Computed values

r2SCAN+rVV10 shifted to the HSE06 gap run on calcium silver tin sulfide (CaAg2SnS4) (space group I-42m) finished: calculated E_onset − Eg = 0.03 eV, energy at which direct absorption first reaches 10 per micrometre = 3.05 eV, direct optical absorption coefficient α at λ = 589 nm = 0.37 per μm, limiting efficiency of a 0.5-micrometre-thick solar cell based on the direct absorption spectrum = 19.5 %
r2SCAN shifted to the HSE06 gap run on calcium niobium nitride (Ca5NbN5) (space group Cm) finished: calculated E_onset − Eg = 0.16 eV, energy at which direct absorption first reaches 10 per micrometre = 2.29 eV, direct optical absorption coefficient α at λ = 589 nm = 5.3 per μm, limiting efficiency of a 0.5-micrometre-thick solar cell based on the direct absorption spectrum = 25.6 %
r2SCAN+rVV10 shifted to the HSE06 gap run on NaGeP (space group R3m) finished: calculated E_onset − Eg = 1.08 eV, energy at which direct absorption first reaches 10 per micrometre = 2.44 eV, direct optical absorption coefficient α at λ = 589 nm = 0.00 per μm, limiting efficiency of a 0.5-micrometre-thick solar cell based on the direct absorption spectrum = 7.6 %
r2SCAN+U shifted to the HSE06 gap run on Ba2CoNbO6 (space group I4/mmm) finished: calculated E_onset − Eg = 0.07 eV, energy at which direct absorption first reaches 10 per micrometre = 2.86 eV, direct optical absorption coefficient α at λ = 589 nm = 0.00 per μm, limiting efficiency of a 0.5-micrometre-thick solar cell based on the direct absorption spectrum = 9.4 %
r2SCAN+rVV10 shifted to the HSE06 gap run on barium tin phosphide (Ba3Sn2P4) (space group P2_1/c) finished: calculated E_onset − Eg = 0.22 eV, energy at which direct absorption first reaches 10 per micrometre = 2.04 eV, direct optical absorption coefficient α at λ = 589 nm = 13 per μm, limiting efficiency of a 0.5-micrometre-thick solar cell based on the direct absorption spectrum = 24.8 %
r2SCAN shifted to the HSE06 gap run on CuScS2 (space group P2/m) finished: calculated E_onset − Eg = 0.58 eV, energy at which direct absorption first reaches 10 per micrometre = 2.57 eV, direct optical absorption coefficient α at λ = 589 nm = 0.00 per μm, limiting efficiency of a 0.5-micrometre-thick solar cell based on the direct absorption spectrum = 12.3 %
r2SCAN+rVV10 shifted to the HSE06 gap run on Sr8Bi4OF2 (space group I4/mmm) finished: calculated E_onset − Eg = 0.14 eV, energy at which direct absorption first reaches 10 per micrometre = 2.27 eV, direct optical absorption coefficient α at λ = 589 nm = 8.0 per μm, limiting efficiency of a 0.5-micrometre-thick solar cell based on the direct absorption spectrum = 28.0 %
r2SCAN+rVV10 shifted to the HSE06 gap run on GdPSe2S2 (space group P-1) finished: calculated E_onset − Eg = 0.49 eV, energy at which direct absorption first reaches 10 per micrometre = 3.56 eV, direct optical absorption coefficient α at λ = 589 nm = 0.00 per μm, limiting efficiency of a 0.5-micrometre-thick solar cell based on the direct absorption spectrum = 8.9 %
r2SCAN shifted to the HSE06 gap run on lithium strontium phosphide (Li4SrP2) (space group R-3m) finished: calculated E_onset − Eg = 1.07 eV, energy at which direct absorption first reaches 10 per micrometre = 2.82 eV, direct optical absorption coefficient α at λ = 589 nm = 0.00 per μm, limiting efficiency of a 0.5-micrometre-thick solar cell based on the direct absorption spectrum = 4.9 %
r2SCAN shifted to the HSE06 gap run on LiBaMoN3 (space group Cmcm) finished: calculated E_onset − Eg = 0.29 eV, energy at which direct absorption first reaches 10 per micrometre = 2.00 eV, direct optical absorption coefficient α at λ = 589 nm = 13 per μm, limiting efficiency of a 0.5-micrometre-thick solar cell based on the direct absorption spectrum = 22.9 %
r2SCAN+rVV10 shifted to the HSE06 gap run on Pb2SnAs2S6 (space group P-3) finished: calculated E_onset − Eg = 0.49 eV, energy at which direct absorption first reaches 10 per micrometre = 1.87 eV, direct optical absorption coefficient α at λ = 589 nm = 21 per μm, limiting efficiency of a 0.5-micrometre-thick solar cell based on the direct absorption spectrum = 18.4 %
r2SCAN shifted to the HSE06 gap run on cesium mercury fluoride (Cs3HgF6) (space group P2_1/c) finished: calculated E_onset − Eg = 0.00 eV, energy at which direct absorption first reaches 10 per micrometre = 2.18 eV, direct optical absorption coefficient α at λ = 589 nm = 0.0074 per μm, limiting efficiency of a 0.5-micrometre-thick solar cell based on the direct absorption spectrum = 15.1 %
r2SCAN+U shifted to the HSE06 gap run on Cs2NiPuO6 (space group C2/m) finished: calculated E_onset − Eg = 0.20 eV, energy at which direct absorption first reaches 10 per micrometre = 2.25 eV, direct optical absorption coefficient α at λ = 589 nm = 0.036 per μm, limiting efficiency of a 0.5-micrometre-thick solar cell based on the direct absorption spectrum = 15.7 %
r2SCAN+rVV10 shifted to the HSE06 gap run on cesium thallium titanium bromide (CsTlTiBr6) (space group P312) finished: calculated E_onset − Eg = 0.06 eV, energy at which direct absorption first reaches 10 per micrometre = 2.45 eV, direct optical absorption coefficient α at λ = 589 nm = 0.00 per μm, limiting efficiency of a 0.5-micrometre-thick solar cell based on the direct absorption spectrum = 13.3 %
r2SCAN+rVV10 shifted to the HSE06 gap run on HfP2S8 (space group P-4n2) finished: calculated E_onset − Eg = 0.45 eV, energy at which direct absorption first reaches 10 per micrometre = 3.63 eV, direct optical absorption coefficient α at λ = 589 nm = 0.00 per μm, limiting efficiency of a 0.5-micrometre-thick solar cell based on the direct absorption spectrum = 4.3 %
r2SCAN+rVV10 shifted to the HSE06 gap run on ScPSe2S2 (space group P-1) finished: calculated E_onset − Eg = 0.30 eV, energy at which direct absorption first reaches 10 per micrometre = 3.20 eV, direct optical absorption coefficient α at λ = 589 nm = 0.00 per μm, limiting efficiency of a 0.5-micrometre-thick solar cell based on the direct absorption spectrum = 10.6 %